r2SCAN gives the (112) surface of NaGa₃Ge in P4/mmm, tetragonal a surface energy γ of 0.50 J/m^2.
r2SCAN+rVV10 predicts that the (011) surface of Ga₈Te₇Se₅ in Pm, monoclinic has a surface energy γ of 0.49 J/m^2.
optB86b-vdW gives the (001) surface of rocksalt ZrN in Fm3̄m, cubic (9.1 Å slab) (remark: doubtful: it includes the strain energy of another functional's geometry) a surface energy γ of 1.85 J/m^2.
HSE06 predicts that the (010) surface of MgAgInSe₃ in Cm, monoclinic (8.5 Å slab) has a surface energy γ of 0.33 J/m^2.